First-principles data

tetragonal MgInGaSnP4 (space group I-4), bands: hse06, direction: fastest, kelvin: 300, field: 100, length: 50, height: 0.49; ensemble Monte Carlo (on r2SCAN's valleys corrected by HSE06, with an input set by hand) (remark: with an input chosen by hand); electron peak velocity v_peak 2.05 10⁷ cm/s; electric field to reach 90% of the maximum electron drift velocity 14 kV/cm; threshold field E_th for peak electron velocity 20 kV/cm; (v_peak − v_d(2E_peak))/v_peak for electrons 29 %; electron drift velocity at 100 kV/cm 0.91 10⁷ cm/s; average carrier energy for electrons under a 100 kV/cm applied field 0.634 eV